DFT results

monoclinic GdMo2O6Sr in P21 | r²SCAN+U | unit cell volume 255.8 Å³ | number of formula units Z 2
monoclinic Al2InN6Y3 in C2/m | HSE06 hybrid DFT | unit cell volume 298.7 Å³ | number of formula units Z 2